Calculations on an Ag substitutional on Si (Ag_Si) in β-Si3N4 (at the allowed chemical potentials that minimize its formation energy) with r2SCAN with HSE06 band edges yield an E_f(q = +1, E_F = E_VBM) of 8.54 eV, an E_f(q = 0, E_F = E_VBM) of 8.96 eV, an E_f(q = -1, E_F = E_VBM) of 10.26 eV, an E_f(q = -2, E_F = E_VBM) of 12.49 eV and an E_f(q = -3, E_F = E_VBM) of 15.92 eV. Calculations on TlNbO4 [P2/c] (on the lattice of InNbO4) with r2SCAN (remark: doubtful) yield an orientationally averaged effective hole mass (harmonic average) of 1.415 m₀. With r2SCAN+U, we obtain for RbCe(SO4)2·H2O [P2_1/c] a single-crystal elastic constant C44 of 20.0 GPa, a single-crystal elastic constant C55 of 23.5 GPa, a single-crystal elastic constant C66 of 17.8 GPa, a single-crystal elastic constant C15 of 4.3 GPa, a single-crystal elastic constant C25 of 7.7 GPa and a single-crystal elastic constant C35 of 7.8 GPa. Calculations on intermetallic BaCaLa2Ni [P4/mmm] with r2SCAN yield a D(E_F) of 0.81 per eV per atom. With r2SCAN+rVV10, we obtain for ordered ZnTe0.5Se0.5 [P-4m2] (at T = 600 K) a κ_lat (a axis) of 5.8 W/(m·K), a κ_lat (b axis) of 5.8 W/(m·K) and a phonon thermal conductivity parallel to c of 5.3 W/(m·K). With r2SCAN, we obtain for intermetallic LaPdAgSn2 [I-4m2] a real part of the dielectric constant at a wavelength of 633 nm of 1.1 and a dielectric loss factor ε″ at 633 nm wavelength of 14. With r2SCAN, we obtain for magnesium palladium copper antimonide (Mg2Pd4CuSb) [R-3m] an occupation n_4d per Pd atom of 9.6, a mean energy of the filled palladium 4d states measured from the Fermi level of -3.18 eV, an occupation n_3d per Cu atom of 9.8, a mean energy of the filled copper 3d states measured from the Fermi level of -2.18 eV, an occupation n_5s per Sb atom of 1.6 and a mean energy of the filled antimony 5s states measured from the Fermi level of -10.28 eV. Calculations on 12R-FeLiRb2F6 with r2SCAN+U yield a compression modulus of 46 GPa. Calculations on Ba5Mn5O14 [Ama2] with r2SCAN+U yield a hull distance of 0.0 meV atom⁻¹ and a ρ of 5.96 g cm⁻³. Calculations on C13H16N2O6S [P1] with r2SCAN+rVV10 shifted to the HSE06 gap yield a long-wavelength index of refraction of 1.71, an ε_inf of 2.91, a refractive index at a wavelength of 589 nm of 1.74, a zero-frequency electronic birefringence Δn(0) of 0.213, a Δn(589 nm) of 0.244 and an Abbe value of 26. Calculations on Aurivillius-phase W2Bi2O9 [Pbcn] with r2SCAN yield a shear modulus of 52.3 GPa, a Young's modulus of 125 GPa, a ν of 0.20, a ρ of 8.73 g cm⁻³, a bulk modulus under hydrostatic loading of 67.6 GPa and a universal elastic anisotropy index of 0.20. Calculations on intermetallic La12ScMg3 [P4/mmm] with r2SCAN yield a d(log moment)/d(log volume) of 5.03 and a bulk modulus under hydrostatic loading of 26.9 GPa. Calculations on YAuAs2 [Cmce] with r2SCAN yield an EFG tensor eigenvalue V_zz for Y of 3.24 ×10²¹ V/m² and an Y quadrupolar asymmetry parameter η_Q of 0.14. With r2SCAN+rVV10, we obtain for Ba3TeS2 [P-3m1] an average volume per atom of 35.8 Å3/atom. With r2SCAN, we obtain for tantalum nickel ruthenium silicide (Ta2Ni2RuSi) [Cmcm] a magnetic moment per atom of 0.00 μB per atom. With r2SCAN, we obtain for yttrium palladium silicide (Y2PdSi3) [P6/mmm] an Y 4d partial density of states at the Fermi level per eV per Y atom of 0.62, a Pd 4d partial density of states at the Fermi level per eV per Pd atom of 0.16 and a Si 3p partial density of states at the Fermi level per eV per Si atom of 0.14. Calculations on scandium gold selenide (Sc2AuSe) [Cmcm] with r2SCAN yield a λ at the reflectance dip of 430 nm and a R at the reflectance dip of 25 %. Calculations on o-Cu5CsS3 with r2SCAN yield a single-crystal elastic constant C11 of 83.0 GPa, a single-crystal elastic constant C12 of 27.9 GPa, a single-crystal elastic constant C13 of 27.6 GPa, a single-crystal elastic constant C22 of 98.8 GPa, a single-crystal elastic constant C23 of 25.2 GPa and a single-crystal elastic constant C33 of 47.0 GPa. With r2SCAN, we obtain for C15 ZrV2 [Fd-3m] a ΔH_f of 0.06 eV/atom. Calculations on a tetragonal TiAlN2(110) [rock salt (100)]/hexagonal BeO(10-10) stack with r2SCAN+rVV10 yield a shortest interatomic distance across the interface of 1.86 Å and an interface dipole potential of -0.24 eV. With r2SCAN+U, we obtain for LaCrO3 [Pnma] a highest lattice vibrational frequency of 732 cm⁻¹, a DOS-weighted average phonon frequency ω_av of 340 cm⁻¹, a Debye temperature θ_D from the average phonon frequency of 651 K, a largest gap in the phonon spectrum of 89 cm⁻¹, a zero-point vibrational energy of 63.1 meV atom⁻¹ and a specific isochoric heat capacity c_v at T = 298 K of 0.409 J g⁻¹ K⁻¹. With r2SCAN+rVV10, we obtain for Rb3CePu2Te6 [C2/m] an average net Bader charge per Rb atom of 0.78 e, an average net Bader charge per Ce atom of 1.72 e, an average net Bader charge per Pu atom of 1.63 e and an average net Bader charge per Te atom of -1.22 e. With r2SCAN, we obtain for Li5Ni3N3 [P-62m] an average volume per atom of 11.4 Å3/atom. Calculations on La2Ge2Se [R-3m] (pressure: 8 GPa) with PET-OMAD-S (machine-learned potential) yield an average volume per atom of 22.8 Å3/atom.